Simulation summary

crystal; symmetry; system; method; remark; adsorption energy ΔE_ads of H2O dissociated into neighboring fragments, calculated with r2SCAN [eV]
Hf2Ni2Pd; P4/mbm; (201) surface; DFT (r2SCAN); on (201), O next to Hf and Ni, H to Hf, Ni and Pd; -2.41